First-principles data

DFT-r2SCAN run on cubic ZrCoPtZn in F4̄3m, no. 216 finished: magnitude of the Co spin magnetic moment with spin-orbit coupling = 1.62 Bohr magnetons
DFT-r2SCAN run on orthorhombic BaPtSn₂ in Cmcm, no. 63 finished: mean Ba Bader volume = 28.4 Å^3, mean Pt Bader volume = 26.8 Å^3, mean Sn Bader volume = 27.5 Å^3
r2SCAN+U run on trigonal K₃HgNi₂F₉ in P3̄m1, no. 164 finished: electron mass m* in the basal (ab) plane = 0.72 m_e, conduction-band effective mass along c = 0.80 m_e
DFT-HSE06 run on pyrochlore Mn₂Sb₂O₇ finished: computed E_g (direct) = 1.76 eV, computed E_gap with SO coupling = 1.69 eV
DFT-r2SCAN run on monoclinic Nb₃O₇F in Cm, no. 8 (remark: signs depend on the cell's orientation) finished: lattice-mediated part of the Pockels coefficient r33 = 5.30 pm/V, lattice-mediated part of the Pockels coefficient r51 = 4.02 pm/V, lattice-mediated part of the Pockels coefficient r13 = 1.66 pm/V, lattice-mediated part of the Pockels coefficient r42 = 1.21 pm/V, lattice-mediated part of the Pockels coefficient r23 = 0.72 pm/V, lattice-mediated part of the Pockels coefficient r11 = -0.31 pm/V
r2SCAN+U run on orthorhombic SrMn₆O₁₁ in Cmc2₁, no. 36 finished: mean Sr Bader volume = 16.3 Å^3, mean Mn Bader volume = 7.7 Å^3, mean O Bader volume = 11.7 Å^3
r2SCAN+U run on orthorhombic Y₂AgNiO₅ in Pna2₁, no. 33 finished: total magnetic moment per atom = 0.00 μB/atom
DFT-r2SCAN run on orthorhombic NiSc₄N₃ in Cmcm, no. 63 finished: electron-phonon resistivity at 300 K along the direction of highest conductivity = 15.67 uOhm cm
DFT-r2SCAN run on orthorhombic AgZn₂Al₃ in Cmc2₁, no. 36 finished: reflectance (λ = 450 nm) = 77 %, reflectance (λ = 550 nm) = 73 %, reflectance (λ = 633 nm) = 71 %, reflectance (λ = 650 nm) = 71 %
r2SCAN+rVV10 run on rhombohedral Ga₂GeSiTe₂ in R3m, no. 160 finished: ΔE_f = -0.27 eV per atom
r2SCAN+rVV10 run on TiSb₂(110)/BaS₃(001) interface finished: smallest cross-interface atomic separation = 2.30 Å, interface dipole = -0.36 eV
DFT-r2SCAN run on (1 0 2) monoclinic LaSiP₃ surface in P2₁/c, no. 14, 0.5 P (out of SiP) termination above La, P, SiP₀.₅ (out of SiP) and P, from the bulk band edges finished: surface ionization energy = 4.43 eV
r2SCAN with HSE06 band edges run on orthorhombic TlTaS₃ in Pnma, no. 62, point defect Taᵢ (remark: further charges may be stable) finished: (+2/+1) defect level below the bottom of the conduction band = 0.02 eV, (+1/0) defect level below the bottom of the conduction band = 0.00 eV
HSE12s run on tetragonal LaAgMgAl₄ in P4/mmm, no. 123, in the unit cell of LaAgMgIn₄ finished: lowest q = 0 optical phonon frequency ν_opt (minus sign if imaginary) = 41.79 cm-1
DFT-HSE06 run on LiAg3Cd2Ge2S4Se4 in C2 finished: V/N = 24.4 Å³/atom
r2SCAN+rVV10 with HSE06 band edges run on hexagonal WMoSe₄ in P6̄m2, no. 187, point defect Re_W finished: ZPL energy for hole capture by the 0 charge state = 1.06 eV, Franck-Condon shift d_FC for capture of a hole by a center of charge 0 = 0.20 eV, mean phonon energy E_ph for capture of a hole by the 0 charge state = 16 meV, lower-bound Huang-Rhys factor for capture of a hole by the defect with charge 0 = 12.3, classical activation barrier to radiationless hole capture at a centre of charge 0 = 0.95 eV, luminescence band maximum for radiative capture of a hole by the defect with charge 0 = 0.87 eV
optB86b-vdW run on monoclinic In₅P₃AsSb in Cm, no. 8, (001)-plane biaxial strain: +2.25% finished: computed bandgap energy = 0.00 eV
r2SCAN+U run on cubic AgMn₇O₁₂ in Im3̄, no. 204 finished: computed insulating-spin bandgap = 2.74 eV
DFT-HSE06 run on Rb2KCoF6 in C2/m finished: high-frequency dielectric constant ε_∞ = 2.14, refractive index (RI) = 1.46, birefringence magnitude = 0.009, below-bandgap Fresnel reflectance = 0.035, high-frequency polarizability α_∞ = 11.3 Å³ per formula unit
r2SCAN+rVV10 run on Cs2LiCaI5 in Cmc21 finished: lithium electric field gradient (V_zz) = 0.087 ×10²¹ V/m², η of the EFG at Li = 0.60, Li quadrupolar coupling constant C_Q (absolute value) = 0.084 MHz, highest ν_NQR(Li) = 0.045 MHz, calcium electric field gradient (V_zz) = -1.37 ×10²¹ V/m², η of the EFG at Ca = 0.75
DFT-r2SCAN run on rhombohedral Y₂ScAlS₆ in R3, no. 146 finished: ΔE_f = -1.99 eV per atom
DFT-r2SCAN run on tetragonal Cu₂O in I4₁/amd, no. 141 finished: ⟨ε_∞⟩ = 14.07 [observed: Cu2O (phase not stated): electronic permittivity = 6.46 (at 5 K or lower)]
DFT-HSE06 run on monoclinic CaTa₂O(P₄O₁₃)(P₂O₇) in C2/m, no. 12, point defect Ti_Ta, 4g site at (0, 0.24, 0) (remark: further charges may be stable) finished: (0/-1) defect level above the top of the valence band = 0.80 eV, (0/-1) defect level below the bottom of the conduction band = 4.01 eV
DFT-r2SCAN run on orthorhombic InGa₁₄Al in Amm2, no. 38 finished: plasma frequency = 9.99 eV, root-mean-square Fermi velocity = 14.2 ×10⁵ m/s, resistivity–mean free path product (ρλ) = 7.31 ×10⁻¹⁶ Ω m², minimum plasma energy ħω_p = 9.55 eV, max. plasma freq. = 10.67 eV, product of resistivity and electron mean free path along the most favourable axis = 6.52 ×10⁻¹⁶ Ω m²